CsTa3Te3 (space group P2_1/m) | LDA | density 8.71 g/cc | D(EF) 0.58 per eV per atom
Rb2GaTiCl6 (space group C2/m) | r2SCAN+U | net magnetization 0.10 Bohr magnetons per atom
L12 ScAl3 (space group Pm-3m), at 15 GPa | LAK | V/N 15.2 Å3/atom
Li2CrI4 (space group C2/m) | r2SCAN+rVV10 | density 4.61 g/cc | energy relative to competing phases 8 meV per atom | atomisation energy per atom 2.85 eV/atom